compound; space group; system; theory; remark; result
Ta5NbC6; C2/m; -; r2SCAN; -; D(E_F) 0.28 per eV per atom
β-calcium orthosilicate; P21/c; Si monovacancy; HSE06; further charges may be stable; "transition level ε(2-/4-) measured from the VBM 3.28 eV; transition level ε(2-/4-) measured down from the CBM 3.36 eV"
Ag4Zn4Al; I4/mmm; -; r2SCAN; -; formation energy per atom -0.02 eV atom⁻¹
Na2ZrTeS2; C2/m; -; r2SCAN; -; formation energy per atom -1.49 eV atom⁻¹